[r2SCAN+rVV10] Y4BiAs3 in P63/mmc, no. 194 (remark: metallic, and in good metals electrons carry most of the heat): bulk over shear modulus = 1.56, longitudinal sound speed = 4.77 km/s, transverse sound speed = 2.80 km/s, mean sound speed = 3.11 km/s, Debye temperature = 312 K, minimum lattice thermal conductivity = 0.66 W/(m K)
[r2SCAN+U] FeGeF6 in P-1, no. 2: bulk over shear modulus = 1.38, longitudinal sound speed = 3.88 km/s, transverse sound speed = 2.36 km/s, mean sound speed = 2.61 km/s, Debye temperature = 337 K, minimum lattice thermal conductivity = 0.90 W/(m K)
[r²SCAN] HgAu2F8 in P4/mcc, no. 124: bulk over shear modulus = 1.50, longitudinal sound speed = 2.54 km/s, transverse sound speed = 1.51 km/s, mean sound speed = 1.67 km/s, Debye temperature = 198 K, minimum lattice thermal conductivity = 0.49 W/(m K)
[r²SCAN] Ca3Y5S8 in R-3m (remark: metallic, and in good metals electrons carry most of the heat): bulk over shear modulus = 1.54, longitudinal sound speed = 6.31 km/s, transverse sound speed = 3.72 km/s, mean sound speed = 4.12 km/s, Debye temperature = 440 K, minimum lattice thermal conductivity = 0.98 W/(m K)
[r²SCAN] Sc2Cu2Zn in P4/mbm, no. 127 (remark: metallic, and in good metals electrons carry most of the heat): bulk over shear modulus = 2.80, longitudinal sound speed = 4.96 km/s, transverse sound speed = 2.44 km/s, mean sound speed = 2.74 km/s, Debye temperature = 319 K, minimum lattice thermal conductivity = 0.84 W/(m K)
[r2SCAN+rVV10] ZrInSb in P4/nmm, no. 129 (remark: metallic, and in good metals electrons carry most of the heat): bulk over shear modulus = 1.57, longitudinal sound speed = 3.87 km/s, transverse sound speed = 2.27 km/s, mean sound speed = 2.52 km/s, Debye temperature = 259 K, minimum lattice thermal conductivity = 0.56 W/(m K)
[r²SCAN] Ni2CuB2 in P4/mbm, no. 127 (remark: metallic, and in good metals electrons carry most of the heat): bulk over shear modulus = 2.72, longitudinal sound speed = 6.95 km/s, transverse sound speed = 3.46 km/s, mean sound speed = 3.88 km/s, Debye temperature = 567 K, minimum lattice thermal conductivity = 1.9 W/(m K)
[r²SCAN] La6Ru2RhAu in R3, no. 146 (remark: metallic, and in good metals electrons carry most of the heat): bulk over shear modulus = 2.65, longitudinal sound speed = 2.77 km/s, transverse sound speed = 1.39 km/s, mean sound speed = 1.55 km/s, Debye temperature = 149 K, minimum lattice thermal conductivity = 0.32 W/(m K)
[r²SCAN] HoOsB4 in Pbam (remark: metallic, and in good metals electrons carry most of the heat): bulk over shear modulus = 1.27, longitudinal sound speed = 6.84 km/s, transverse sound speed = 4.24 km/s, mean sound speed = 4.68 km/s, Debye temperature = 644 K, minimum lattice thermal conductivity = 1.8 W/(m K)
[r²SCAN] Y2NbMnSi2 in P-4m2, no. 115 (remark: metallic, and in good metals electrons carry most of the heat): bulk over shear modulus = 1.68, longitudinal sound speed = 5.67 km/s, transverse sound speed = 3.26 km/s, mean sound speed = 3.62 km/s, Debye temperature = 397 K, minimum lattice thermal conductivity = 0.92 W/(m K)
[r2SCAN+rVV10] bismuth diselenide in C2/m, no. 12: bulk over shear modulus = 1.89, longitudinal sound speed = 2.73 km/s, transverse sound speed = 1.52 km/s, mean sound speed = 1.69 km/s, Debye temperature = 166 K, minimum lattice thermal conductivity = 0.35 W/(m K)
[r²SCAN] V2PdC in R-3m, no. 166 (remark: metallic, and in good metals electrons carry most of the heat): bulk over shear modulus = 2.14, longitudinal sound speed = 6.76 km/s, transverse sound speed = 3.63 km/s, mean sound speed = 4.05 km/s, Debye temperature = 531 K, minimum lattice thermal conductivity = 1.5 W/(m K)
[r²SCAN] V2FePt3 in Cmmm, no. 65 (remark: metallic, and in good metals electrons carry most of the heat): bulk over shear modulus = 1.84, longitudinal sound speed = 5.04 km/s, transverse sound speed = 2.83 km/s, mean sound speed = 3.15 km/s, Debye temperature = 387 K, minimum lattice thermal conductivity = 1.0 W/(m K)
[r²SCAN] Ti6CuZn5 in Cmmm, no. 65 (remark: metallic, and in good metals electrons carry most of the heat): bulk over shear modulus = 2.20, longitudinal sound speed = 5.59 km/s, transverse sound speed = 2.98 km/s, mean sound speed = 3.32 km/s, Debye temperature = 399 K, minimum lattice thermal conductivity = 1.0 W/(m K)
[r2SCAN+rVV10] Zn(O2)F2 in P2/c, no. 13: bulk over shear modulus = 2.22, longitudinal sound speed = 3.50 km/s, transverse sound speed = 1.86 km/s, mean sound speed = 2.08 km/s, Debye temperature = 261 K, minimum lattice thermal conductivity = 0.71 W/(m K)
[r2SCAN+rVV10] spinel Lu2MgSe4: bulk over shear modulus = 2.73, longitudinal sound speed = 3.84 km/s, transverse sound speed = 1.91 km/s, mean sound speed = 2.14 km/s, Debye temperature = 214 K, minimum lattice thermal conductivity = 0.48 W/(m K)